DFT results

r2SCAN+rVV10 gives Sc3In2Se6 (space group C2/m) a hull distance of 70 meV atom⁻¹, an E<sub>coh</sub> per atom of 4.56 eV/atom, a DOS at the Fermi level of 0.30 per eV per atom, a γ<sub>bare</sub> of 7.8 mJ/(mol K²) and a density of 5.02 g/cm³.
r2SCAN predicts that Zr3Bi (space group P4/mmm) has a hull distance of 76 meV atom⁻¹, an E<sub>coh</sub> per atom of 5.09 eV/atom, a DOS at the Fermi level of 0.96 per eV per atom, a γ<sub>bare</sub> of 9.08 mJ/(mol K²), a density of 8.71 g/cm³ and a spin-orbit-corrected formation energy per atom of -0.215 eV/atom.
r2SCAN gives NiGaSi (space group F-43m) a hull distance of 23 meV atom⁻¹, an E<sub>coh</sub> per atom of 4.41 eV/atom, a DOS at the Fermi level of 0.30 per eV per atom, a γ<sub>bare</sub> of 2.13 mJ/(mol K²) and a density of 6.26 g/cm³.
r2SCAN gives CoScB<sub>2</sub> (space group Pnma, no. 62) a hull distance of 28 meV atom⁻¹, an E<sub>coh</sub> per atom of 5.95 eV/atom, a DOS at the Fermi level of 0.21 per eV per atom, a γ<sub>bare</sub> of 2.04 mJ/(mol K²) and a density of 5.20 g/cm³.
r2SCAN gives Al<sub>5</sub>Fe<sub>2</sub>Zr<sub>4</sub> (space group P2/m, no. 10) a hull distance of 168 meV atom⁻¹, an E<sub>coh</sub> per atom of 4.87 eV/atom, a DOS at the Fermi level of 0.49 per eV per atom, a γ<sub>bare</sub> of 12.8 mJ/(mol K²) and a density of 5.09 g/cm³.
r2SCAN+rVV10 gives SnTiTe<sub>4</sub> (space group P2/m, no. 10) a hull distance of 57 meV atom⁻¹, an E<sub>coh</sub> per atom of 3.52 eV/atom, a DOS at the Fermi level of 0.35 per eV per atom, a γ<sub>bare</sub> of 4.98 mJ/(mol K²), a density of 6.13 g/cm³ and a spin-orbit-corrected formation energy per atom of -0.457 eV/atom.
r2SCAN predicts that Al<sub>20</sub>V<sub>2</sub>Ca (space group Fd-3m, no. 227) has a hull distance of 0.0 meV atom⁻¹, an E<sub>coh</sub> per atom of 3.80 eV/atom, a DOS at the Fermi level of 0.30 per eV per atom, a γ<sub>bare</sub> of 16.1 mJ/(mol K²) and a density of 3.01 g/cm³.
r2SCAN predicts that Zn<sub>2</sub>Au<sub>2</sub>LaBa (space group P-3m1, no. 164) has a hull distance of 1 meV atom⁻¹, an E<sub>coh</sub> per atom of 3.29 eV/atom, a DOS at the Fermi level of 0.51 per eV per atom, a γ<sub>bare</sub> of 7.14 mJ/(mol K²), a density of 8.63 g/cm³ and a spin-orbit-corrected formation energy per atom of -0.678 eV/atom.
r2SCAN gives SnPtPdRh (space group Pmmm, no. 47) a hull distance of 39 meV atom⁻¹, an E<sub>coh</sub> per atom of 4.99 eV/atom, a DOS at the Fermi level of 0.96 per eV per atom, a γ<sub>bare</sub> of 9.08 mJ/(mol K²), a density of 13.77 g/cm³ and a spin-orbit-corrected formation energy per atom of -0.359 eV/atom.
r2SCAN gives InAu<sub>2</sub>Y<sub>5</sub> (space group I4/mcm, no. 140) a hull distance of 27 meV atom⁻¹, an E<sub>coh</sub> per atom of 4.41 eV/atom, a DOS at the Fermi level of 1.17 per eV per atom, a γ<sub>bare</sub> of 22.08 mJ/(mol K²), a density of 7.34 g/cm³ and a spin-orbit-corrected formation energy per atom of -0.709 eV/atom.
r2SCAN gives Au<sub>4</sub>Ba<sub>3</sub>Ge<sub>4</sub> (space group Immm, no. 71) a hull distance of 21 meV atom⁻¹, an E<sub>coh</sub> per atom of 3.85 eV/atom, a DOS at the Fermi level of 0.50 per eV per atom, a γ<sub>bare</sub> of 12.9 mJ/(mol K²), a density of 8.78 g/cm³ and a spin-orbit-corrected formation energy per atom of -0.650 eV/atom.
r2SCAN predicts that Pd<sub>12</sub>Mg<sub>3</sub>Y (space group P4/mmm, no. 123) has a hull distance of 15 meV atom⁻¹, an E<sub>coh</sub> per atom of 4.21 eV/atom, a DOS at the Fermi level of 0.81 per eV per atom, a γ<sub>bare</sub> of 30.6 mJ/(mol K²) and a density of 9.50 g/cm³.
r2SCAN predicts that InCeNa<sub>2</sub>S<sub>4</sub> (space group P2/m, no. 10) has a hull distance of 46 meV atom⁻¹, an E<sub>coh</sub> per atom of 4.10 eV/atom, a DOS at the Fermi level of 0.25 per eV per atom, a γ<sub>bare</sub> of 4.72 mJ/(mol K²) and a density of 3.88 g/cm³.
r2SCAN predicts that Pt<sub>6</sub>MgSc (space group P4/mmm, no. 123) has a hull distance of 0.0 meV atom⁻¹, an E<sub>coh</sub> per atom of 5.85 eV/atom, a DOS at the Fermi level of 0.82 per eV per atom, a γ<sub>bare</sub> of 15.52 mJ/(mol K²), a density of 16.67 g/cm³ and a spin-orbit-corrected formation energy per atom of -0.846 eV/atom.
r2SCAN gives MnPd15Zn4 (space group P4/mmm) a hull distance of 41 meV atom⁻¹, an E<sub>coh</sub> per atom of 3.86 eV/atom, a DOS at the Fermi level of 0.99 per eV per atom, a γ<sub>bare</sub> of 46.6 mJ/(mol K²) and a density of 10.89 g/cm³.
r2SCAN gives Cu<sub>4</sub>Mg<sub>2</sub>Ca<sub>3</sub> (space group C2/m, no. 12) a hull distance of 39 meV atom⁻¹, an E<sub>coh</sub> per atom of 2.88 eV/atom, a DOS at the Fermi level of 0.51 per eV per atom, a γ<sub>bare</sub> of 10.71 mJ/(mol K²) and a density of 3.56 g/cm³.